Computed values

1. Ga₃SiO₆ (space group R3̄): r2SCAN net magnetic moment 0.00 μB per formula unit
2. RbAlBr6 (space group P1): r²SCAN+rVV10 net magnetic moment 0.00 μB per formula unit